Computed values

With PBEsol, we obtain for Al5Co4Rh (P4/mmm) a cell volume (Z = 1) of 116.5 Å³. With r2SCAN, we obtain for Al8CuPdFe6 (P4/mmm) a volume of the conventional unit cell of 208.6 Å³, a number of formula units Z of 1 and a volume per atom of 13.04 Å³. Calculations on ZnFeMn2 (P4/mmm) with AM05 yield a volume of the unit cell (4 atoms) of 46.28 Å³. With PBE, we obtain for Ag (Fm-3m) a cell volume (4 atoms) of 71.21 Å³. With MACE-MPA-0 (machine-learned potential), we obtain for iron (Fm-3m) a unit-cell volume of 41.18 Å³ and a number of atoms in the cell of 4. Calculations on MgCdS2 (R3m) with PBEsol+D3(BJ) yield a volume of the unit cell (hexagonal axes, 12 atoms) of 279.5 Å³ and a volume per atom of 23.29 Å³. Calculations on Mn5Mg6Li21N20 (P1) with r²SCANh yield a unit cell volume of 519.5 Å³, a number of formula units Z of 1 and a volume per atom of 9.990 Å³. With r2SCAN, we obtain for Ba2GaSbO6 (Fm-3m) a volume of the unit cell (Z = 4) of 523.6 Å³ and a volume per atom of 13.09 Å³. With vdW-DF-cx, we obtain for RbScSe2O6 (P6_3mc) a volume of the unit cell of 328.2 Å³ and a number of atoms in the cell of 20. Calculations on BaCaAuBi (F-43m) with PET-OMAD-S (machine-learned potential) yield a unit cell volume of 489.4 Å³ and a number of formula units Z of 4. With rSCAN, we obtain for Ir2Ti2Ca (I4/mmm) a volume of the unit cell of 194.0 Å³ and a number of atoms in the cell of 10. Calculations on AuCu2Na3C6 (C2/m) with r2SCAN yield a volume of the unit cell (24 atoms) of 416.2 Å³ and a volume per atom of 17.34 Å³. Calculations on HgSnS2 (P3m1) with PBEsol yield a volume of the unit cell (Z = 1) of 105.4 Å³. With PBE, we obtain for CrB-type vanadium monoboride a unit cell volume (Z = 4) of 72.56 Å³. Calculations on Mo2V4O13 (P1) with r²SCAN+U yield a cell volume of 235.6 Å³ and a number of atoms in the cell of 19. Calculations on Al4AgMgBa2 (C2/m) with BEEF-vdW yield a unit-cell volume of 458.4 Å³ and a number of atoms in the cell of 16.